{"compound": "AgLaPd2Al2", "space_group": "P-3m1, No. 164", "method": "SevenNet-l3i5 (machine-learned potential)", "volume of the unit cell [Å³]": 118.3, "number of atoms in the cell": 6}
{"compound": "V3Pd6Zn2Cd", "space_group": "Cmmm, No. 65", "method": "DFT-HSE06", "volume of the unit cell (Z = 2) [Å³]": 346.0, "volume per atom [Å³]": 14.42}
{"compound": "Ga2HfO3", "space_group": "P2_1/c, No. 14", "method": "DFT-r2SCAN", "volume of the unit cell (72 atoms) [Å³]": 1014}
{"compound": "Ca2Cu2HfS5", "space_group": "C2/m, No. 12", "method": "r²SCAN+rVV10", "volume of the unit cell (20 atoms) [Å³]": 378.8}
{"compound": "CuBiPCl", "space_group": "P3m1, No. 156", "method": "DFT (LDA)", "volume of the unit cell (4 atoms) [Å³]": 81.44, "volume per atom [Å³]": 20.36}
{"compound": "Rb3Sr2PaTe6", "space_group": "C2/m", "method": "r²SCAN+rVV10", "volume of the unit cell (Z = 2) [Å³]": 958.3}
{"compound": "BaLiP", "space_group": "P63/mmc", "method": "DFT-r2SCAN", "volume of the unit cell (Z = 2) [Å³]": 154.1}
{"compound": "SiSn", "space_group": "P-6m2, No. 187", "method": "DFT-r2SCAN", "volume of the unit cell (4 atoms) [Å³]": 108.5}
{"compound": "Rb3FeTi7O17", "space_group": "Cm, No. 8", "method": "PBE+U", "volume of the unit cell (56 atoms) [Å³]": 756.6}
{"compound": "Bi2Se3 (dibismuth triselenide)", "space_group": "P2_1/m, No. 11", "method": "WC", "volume of the unit cell [Å³]": 299.1, "number of formula units Z": 2, "volume per atom [Å³]": 29.91}
{"compound": "ScIn", "space_group": "P4/mmm, No. 123", "method": "PET-MAD-S 1.6 (machine-learned potential)", "volume of the unit cell (Z = 1) [Å³]": 44.37}
{"compound": "BaPd2P4", "space_group": "I4/mmm", "method": "PET-OMat-S (machine-learned potential)", "volume of the unit cell (14 atoms) [Å³]": 283.3}
{"compound": "DyVO3", "space_group": "Pnma, No. 62", "method": "r²SCAN+U", "volume of the unit cell [Å³]": 223.4, "number of formula units Z": 4, "volume per atom [Å³]": 11.17}
{"compound": "Rb5AuI4", "space_group": "I4/mmm, No. 139", "method": "DFT-r2SCAN", "volume of the unit cell [Å³]": 984.5, "number of formula units Z": 2}
{"compound": "fcc argon", "method": "r²SCAN+D4", "volume of the unit cell [Å³]": 150.3, "number of atoms in the cell": 4}
{"compound": "K3Cr2P3S12", "space_group": "P2_1/c, No. 14", "method": "DFT-PBEsol", "volume of the unit cell (80 atoms) [Å³]": 2110, "volume per atom [Å³]": 26.37}
{"compound": "YReFe2Si2", "space_group": "Cmmm, No. 65", "method": "DFT-PBE", "volume of the unit cell (Z = 2) [Å³]": 179.7, "volume per atom [Å³]": 14.98}
{"compound": "Y3CuSn3", "space_group": "C2/m", "method": "DFT-r2SCAN", "volume of the unit cell (28 atoms) [Å³]": 697.2}
{"compound": "InGaTe2", "space_group": "R3m, No. 160", "method": "PBEsol+D3", "volume of the unit cell (hexagonal axes) [Å³]": 371.4, "number of formula units Z": 3}
{"compound": "K7NbP4", "space_group": "Pmn2_1, No. 31", "method": "r²SCAN+rVV10", "volume of the unit cell [Å³]": 713.0, "number of atoms in the cell": 24, "volume per atom [Å³]": 29.71}
{"compound": "NaTe", "space_group": "C2/m", "method": "PET-OMAD-S+D3(BJ) (machine-learned potential)", "volume of the unit cell [Å³]": 214.8, "number of atoms in the cell": 8}
{"compound": "V2MnMo", "space_group": "P4/mmm, No. 123", "method": "PET-OMat-S (machine-learned potential)", "volume of the unit cell (Z = 1) [Å³]": 53.02}
{"compound": "NaAgBi2S4", "space_group": "P2/m, No. 10", "method": "DFT-r2SCAN", "volume of the unit cell (8 atoms) [Å³]": 183.7}
{"compound": "Hf2Ni5N", "space_group": "Pmmm, No. 47", "method": "DFT-r2SCAN", "volume of the unit cell (Z = 1) [Å³]": 98.56, "volume per atom [Å³]": 12.32}